When PaO₅P (C2/c) is calculated with r2SCAN shifted to the HSE06 gap, the long-wavelength index of refraction is 1.75, the optical dielectric constant is 3.07, the index of refraction at 589 nm is 1.78, the birefringence in the long-wavelength limit is 0.127, the birefringence at 589 nm is 0.136 and the Abbe number (νd) is 40. When Zn₇S₃Te₄ (Imm2) (applied [001]–[100] shear of +1.5%) is calculated with Stillinger-Weber (force field), the E(ε) − E(0) is 0.632 meV per atom and the shearing stress (τ) is 0.547 GPa. We ran r²SCAN on Y2ScFeGe3 (C2/m) and found that its bulk elastic modulus is 89 GPa. When CuSiAsTe (R3m) is calculated with GGA-PBEsol, the lowest zone-center optical phonon frequency (negative if imaginary) is 50.54 1/cm. We ran r²SCAN on Sn₄Pd₄Ba₃ (Immm) and found that its bulk elastic modulus is 59 GPa. When BeIBr (Ima2) is calculated with r2SCAN+rVV10, the absolute value of eQV_zz/h at the iodine nucleus is 562 MHz, the highest nuclear quadrupole resonance frequency of iodine is 166 MHz, the EFG Vzz (Br) is -23.3 ×10²¹ V/m², the asymmetry parameter η of the Br EFG tensor is 0.03, the absolute value of eQV_zz/h at the bromine nucleus is 174 MHz and the highest nuclear quadrupole resonance frequency of bromine is 86.9 MHz. We ran rev-vdW-DF2 on a (010)-oriented In₄AuPdSr₂ surface (Amm2) (slab thickness = 4.6 Å) and found that its electronic DOS in a window of about ±0.2 eV centered on the Fermi energy is 0.765 states/eV per atom. When RuBa₄O₅ (Immm) is calculated with SCAN, the volume is 19.1 A^3/atom. We ran HSE06 with spin–orbit coupling on electron carriers in CdCu₂GeTe₂S₂ (C2) and found that its thermoelectric power at room temperature and a carrier density of 1e+18 cm⁻³ is -240 uV/K, its thermoelectric power at room temperature and a carrier density of 1e+19 cm⁻³ is -91 uV/K and its thermoelectric power at room temperature and a carrier density of 1e+20 cm⁻³ is -62 uV/K. We ran HSE06 on Hᵢ in arsenic triselenide (Pnma) (remark: The perfect crystal gains by a distortion that a defect or a carrier set off in another calculation, so it is probably unstable at 0 K, and these numbers are for the undistorted form) and found that its (+/−) defect level above the top of the valence band is 1.01 eV and its (+/−) defect level below the bottom of the conduction band is 0.27 eV. When Ca₅P₃O₁₂F (112̄0) [P6₃/m] grown on Ge (111) [Fd3̄m] is calculated with r2SCAN+rVV10, the ideal work of separation (W_sep) is 0.767 J/m², the shortest interfacial contact distance is 1.89 Å and the interface dipole barrier is -1.67 eV. We ran r2SCAN+rVV10 on MoVSe₂S₂ (P6̄m2) (remark: the magnetic order is undecided) and found that its magnetic moment is 0.17 μB/atom. When AlZnCsAs₂ (Cmme) is calculated with r2SCAN+rVV10, the formation enthalpy is -0.58 eV/atom. When NbI2Br2 (Immm) is calculated with r2SCAN+rVV10, the maximum directional lattice thermal conductivity at room temperature from the Boltzmann transport equation with r2SCAN is 2.74 W/mK. When NaPtCd2 (Fm-3m) is calculated with r²SCAN, the wavelength of the dip in R(λ) is 480 nm and the reflectance at the dip minimum is 47 %. We ran r2SCAN+rVV10 with HSE06 band edges on v(In) in GaInAg₂Se₄ (I4̄) (remark: further charges may be stable) and found that its (2−/3−) defect level above the top of the valence band is 1.13 eV and its (2−/3−) defect level below the bottom of the conduction band is 0.05 eV. When Y6C3OS2 (C2/m) is calculated with r²SCAN, the S 3p orbital occupancy per atom is 4.7 and the occupied S 3p band center relative to the Fermi level is -3.98 eV. When the XPS Ni 2p signal of hexagonal InNi₂ (P6₃/mmc) (reference: NiAl, in space group 221) is calculated with r²SCAN, the Fermi-level-referenced binding energy (BE) is 851.87 eV, the binding energy shift ΔEB is -0.93 eV, the initial-state core-level shift is -0.75 eV and the final-state contribution to the core-level shift is -0.18 eV. We ran r2SCAN+rVV10 on Bi₃O₂S₃ (I4/mmm) and found that its magnetic moment is 0.00 μB/atom. When MnNaCs₂F₆ (C2/m) is calculated with r2SCAN+U, the electron effective mass along b is 7.3 m_e. We ran r2SCAN+rVV10 on Sn₄SbSe₇ (Cm) and found that its ρλ product along the least favorable axis is 184 ×10⁻¹⁶ Ω m². When ZnInAlTe4 (I-4) is calculated with r2SCAN+rVV10 and r2SCAN (remark: signs depend on the cell's orientation), the d14 is -3.6 pC/N, the d15 is 1.8 pC/N, the d31 is 1.6 pC/N and the d36 is -6.6 pC/N. We ran r2SCAN shifted to the HSE06 gap on NpMg₂Li₃S₆ (C2/m) and found that its long-wavelength index of refraction is 2.42, its optical dielectric constant is 5.85, its index of refraction at 589 nm is 2.65, its birefringence in the long-wavelength limit is 0.113, its birefringence at 589 nm is 0.161 and its absorption threshold for vertical transitions at α = 1 μm⁻¹ is 2.23 eV. When Ag₆MgGe (P4/mmm) is calculated with r²SCAN, the bulk elastic modulus is 91 GPa. When MgFeCrO4 (P4122) (at 300 K) is calculated with r2SCAN+U, the intragrain lattice thermal conductivity along a for a grain size of 100 nm is 9.9 W/mK, the single-grain lattice thermal conductivity κl (b axis, 100 nm grain) is 9.9 W/mK and the κL ∥ c (within one 100 nm grain) is 11 W/mK. When K2ZnPt2O6 (C2/m) is calculated with r²SCAN, the absolute value of eQV_zz/h at the zinc nucleus is 13.8 MHz and the highest nuclear quadrupole resonance frequency of zinc is 4.14 MHz. When NbCo₂Te₃ (P2₁/m) is calculated with HSE06, the calculated band gap is 0.00 eV. When Y3Pt2 (P4/mbm) is calculated with r²SCAN, the volume-specific absorption cross-section σ_abs/V of a small sphere in H₂O (400–700 nm) is 22 μm²/μm³ and the volume-specific absorption cross-section σ_abs/V of a small sphere in H₂O (700–1350 nm) is 5.0 μm²/μm³. When Li on Sr's site in Sr2CuO2Br (R-3m) (in the growth that favours it most) is calculated with r2SCAN with HSE06 band edges, the formation energy in the 0 charge state with the Fermi level at the valence band maximum is 1.51 eV and the formation energy in the -1 charge state with the Fermi level at the valence band maximum is 2.90 eV. We ran GGA-PBEsol on Al₂MoFe₃ (P3m1) and found that its volume is 12.5 A^3/atom. We ran r²SCAN on AlScCu₂O₄ (P3̄m1) and found that its gravimetric heat capacity at constant volume (298 K) is 0.571 J g⁻¹ K⁻¹. We ran GGA-PBEsol on TiHf₂Mg₂ (I4/mmm) and found that its elastic stiffness constant C33 is 104.6 GPa, its elastic stiffness constant C44 is 55.30 GPa, its Hill-averaged Poisson ratio is 0.248, its longitudinal acoustic velocity (polycrystalline average) is 4.208 km s⁻¹, its isotropic aggregate VS is 2.435 km s⁻¹ and its elastic Debye temperature θD is 293.0 K.